First-principles data

crystal & space group & theory & net magnetic moment μ [Bohr magnetons per atom] \\
\hline
cubic Ba$_{2}$GdTaO$_{6}$ (barium gadolinium tantalum oxide) & Fm$\bar{3}$m & r2SCAN & 0.70 \\